Calculated properties

Compound & Symmetry & Functional & Result \\
\hline
Ca₈Sb₄H₂O & I4/mmm, no. 139 & r2SCAN & cell volume V (30 atoms) 725.1 Å³ \\
molybdenum chromium germanide (Mo₃Cr₃Ge₂) & R32, no. 155 & r2SCAN & volume of the unit cell (hexagonal axes) 323.6 Å³; number of formula units Z 3 \\
SnTaS2 & P63/mmc & r2SCAN & unit cell volume 168.1 Å³; number of atoms in the cell 8 \\
Al2PAs & R3m & PBE & volume of the conventional unit cell (hexagonal axes) 265.9 Å³; number of atoms in the cell 12; volume per atom 22.16 Å³ \\
TiSi₃O₈ & P3m1, no. 156 & rigid-ion Morse (force field) & cell volume 221.8 Å³; number of formula units Z 1 \\
TlHg₃O₂F₃ & Cm, no. 8 & r2SCAN+rVV10 & volume of the unit cell 295.6 Å³; number of formula units Z 2; volume per atom 16.42 Å³ \\
scandium silver carbide (ScAgC) & P1̄, no. 2 & r2SCAN & unit-cell volume 535.0 Å³; number of formula units Z 12 \\
Sr₃ZnTa₂O₉ (strontium zinc tantalate) & P3̄m1, no. 164 & r2SCAN & volume of the unit cell (15 atoms) 194.1 Å³; volume per atom 12.94 Å³ \\
ScTiNi2Sn2 & R3m & r2SCAN+rVV10 & volume of the unit cell (hexagonal axes) 323.8 Å³; number of atoms in the cell 18; volume per atom 17.99 Å³ \\
Zr-Ti-Nb compound ZrTiNb₄ & P3̄m1, no. 164 & r2SCAN & unit cell volume (6 atoms) 111.8 Å³ \\
Nb-Co-Ga compound NbCo₂Ga & P4/mmm, no. 123 & MACE-MPA-0 (machine-learned potential) & cell volume 52.60 Å³; number of atoms in the cell 4 \\
NiAl₃ (nickel trialuminide) & C2/m, no. 12 & vdW-DF-cx & volume of the unit cell (8 atoms) 115.7 Å³ \\
defect chalcopyrite zinc gallium selenide & - & OFR2 & conventional cell volume (Z = 2) 330.0 Å³ \\
Ga₃Al₂P₄As & R3m, no. 160 & PET-MAD-S 1.6 (machine-learned potential) & volume of the conventional unit cell (hexagonal axes, 30 atoms) 624.8 Å³; volume per atom 20.83 Å³ \\
strontium cadmium germanide (SrCd₂Ge₂) & I4/mmm, no. 139 & MACE-MPA-0 (machine-learned potential) & unit cell volume (Z = 2) 243.1 Å³; volume per atom 24.31 Å³ \\
BaCu2SnS4 & P3121 & HSE06 & unit-cell volume 562.3 Å³; number of formula units Z 3; volume per atom 23.43 Å³ \\